Calculated properties

compound & symmetry & theory & bulk modulus B [GPa] \\
\hline
Y$_2$Ti$_2$SiO$_9$ & C2/m & r²SCAN & 159 \\